Calculated properties

With hybrid DFT (HSE06), we obtain for LiZr2Te2S (R-3m) a volume of the unit cell (hexagonal axes) of 395.6 Å³ and a number of atoms in the cell of 18. With HSE06+D3, we obtain for YOI (yttrium oxyiodide) (P4/nmm) a volume of the unit cell of 134.4 Å³ and a number of formula units Z of 2. Calculations on HfPtSi2 (Pmma) with DFT (r2SCAN) yield a unit cell volume of 129.6 Å³, a number of atoms in the cell of 8 and a volume per atom of 16.20 Å³. With DFT (r2SCAN), we obtain for MgGeP2 (magnesium germanium phosphide) (P-4m2) a unit cell volume of 87.84 Å³ and a number of atoms in the cell of 4.